DFT results

With HSE06, we obtain for the tantalum chromium carbide TaCrC (P3m1, no. 156) a computed band-gap energy of 0.00 eV.
With r2SCAN+rVV10, we obtain for a chemically disordered alloy of Cd₀.₇₅Mn₀.₂₅Se (P6₃mc, no. 186) an average Cd–Se nearest-neighbor distance of 2.64 Å and an average Mn–Se nearest-neighbor distance of 2.53 Å.
Calculations on the Y-Sc-In compound YSc₂In (I-4m2, no. 119) with r2SCAN yield a net magnetization of 0.51 μB/atom.
Calculations on TaWGe₂Si₂ (C2/m, no. 12) with PET-MAD-S 1.6 (machine-learned potential) yield a Hill-averaged shear modulus GH of 141.2 GPa, a Young's modulus E in the Hill approximation of 329.9 GPa, a Poisson's ratio from the Hill-averaged bulk and shear moduli of 0.169, a vL (polycrystal) of 5.759 km s⁻¹, an isotropic aggregate VS of 3.636 km s⁻¹ and a Debye characteristic temperature from elastic data of 486.5 K.